According to r2SCAN+rVV10, potassium zirconium telluride (KZr2Te6) [Immm, orthorhombic] has a conventional cell volume (18 atoms) of 561.2 Å³.
According to DFT-r2SCAN, Cs2AuBi [Cmcm] has a unit-cell volume of 714.2 Å³ and a number of formula units Z of 4.
According to HSE06+D3, P2S3 [R-3m] has a unit cell volume (hexagonal axes) of 265.5 Å³ and a number of formula units Z of 3.
At the PET-OMat-S (machine-learned potential) level, ordered Mg2RuAl0.75In0.25 [Imm2, orthorhombic] shows a unit cell volume of 585.7 Å³, a number of atoms in the cell of 32 and a volume per atom of 18.30 Å³.
At the DFT-r2SCAN level, intermetallic EuCd [Pnma, orthorhombic] shows a conventional cell volume (8 atoms) of 254.8 Å³ and a volume per atom of 31.85 Å³.
According to DFT (LDA), AgAl [I41/amd] has a unit cell volume of 126.1 Å³ and a number of atoms in the cell of 8.
According to SG4, Nb4AlGeC2 [P-6m2, hexagonal] has a unit cell volume (Z = 1) of 113.1 Å³.
According to DFT-r2SCAN, intermetallic VMnCoPt [Pmmm, orthorhombic] has a unit cell volume of 53.44 Å³ and a number of atoms in the cell of 4.